First-principles data

r²SCAN run on K₂Li₃IrO₆ (C2/m, monoclinic) finished: absolute local spin moment on Ir including SOC = 0.69 μB
r²SCAN+U run on Ac2MnInO6 (C2/m) finished: absolute local spin moment on Mn including SOC = 3.35 μB, net spin moment with SOC = 4.00 μB per formula unit